Calculated properties

formula & space group & method & result \\
\hline
Cs3(AsF6)F & P4/mbm & r2SCAN+rVV10 & cell volume V (22 atoms) 435.4 Å³ \\
Sr₂YbOsO₆ & No. 14 & r2SCAN & unit cell volume 270.6 Å³; number of atoms in the cell 20 \\